DFT results

We ran Meep, on r2SCAN on Co6InGa5 [P-3m1, #164] (gap: HSE06) and found that its mask's difference in best focus between two pitches is 6.0 nm and its contrast of the mask's dense lines is 93.5 %.